Simulation summary

Q: What does r2SCAN+rVV10 give for cubic CaS(100) on top of cubic SrN$_{2}$O$_{6}$(100)?
A: The ideal work of separation is 0.285 J m-2, the shortest interatomic distance across the interface is 2.47 angstrom and the interface dipole barrier is 0.0249 eV.